Calculated properties

crystal  functional  unit cell volume (Z = 4) [Å³]  volume per atom [Å³]
rocksalt CdS  SevenNet-l3i5+D3(BJ) (machine-learned potential)  160.2  20.03